First-principles data

[r²SCAN] La2Rh3Au (R-3m): electric field gradient (EFG) V_zz at lanthanum nuclei = 1.92 ×10²¹ V/m², EFG asymmetry parameter η at the La site = 0.00, magnitude of the La quadrupole coupling constant = 9.55 MHz, highest NQR transition frequency for La = 2.05 MHz, electric field gradient (EFG) V_zz at rhodium nuclei = -9.15 ×10²¹ V/m², EFG asymmetry parameter η at the Rh site = 0.09
[r²SCAN] Cu6 F11 O1 (P1, #1): electric field gradient (EFG) V_zz at oxygen nuclei = -16.9 ×10²¹ V/m², EFG asymmetry parameter η at the O site = 0.69, magnitude of the O quadrupole coupling constant = 10.5 MHz, highest NQR transition frequency for O = 2.91 MHz